At the DFT-r2SCAN level, GaN covered by amorphous Y₀.₇Ga₀.₃O₁.₅ (remark: a learned potential made the glass) shows a gate insulator density ρ_ins of 4.921 g cm⁻³ and a relative permittivity of the insulating film at optical frequencies of 3.630.
According to DFT-r2SCAN, GaN covered by amorphous Ga₀.₆Y₀.₄O₁.₅ (remark: a learned potential made the glass) has a gate insulator density ρ_ins of 4.951 g cm⁻³ and a relative permittivity of the insulating film at optical frequencies of 3.507.
According to DFT-r2SCAN, amorphous Zn0.9Ge0.1O1.1 on GaN (remark: a learned potential made the glass) has a gate insulator density ρ_ins of 5.068 g cm⁻³ and a relative permittivity of the insulating film at optical frequencies of 3.849.
According to DFT-r2SCAN, 1L-WS₂ covered by amorphous Si₀.₆Ta₀.₄O₁.₆N₀.₄ (remark: a learned potential made the glass; this method failed its lab check) has a gate insulator density ρ_ins of 4.424 g cm⁻³ and a relative permittivity of the insulating film at optical frequencies of 3.121.
At the DFT-r2SCAN level, 4H-SiC covered by amorphous Ho₀.₉Zr₀.₁O₁.₅₅ (remark: a learned potential made the glass) shows a gate insulator density ρ_ins of 8.057 g cm⁻³ and a relative permittivity of the insulating film at optical frequencies of 3.811.
At the DFT-r2SCAN level, GaN covered by amorphous Y₀.₇La₀.₃O₁.₅ (remark: a learned potential made the glass) shows a gate insulator density ρ_ins of 5.296 g cm⁻³ and a relative permittivity of the insulating film at optical frequencies of 3.873.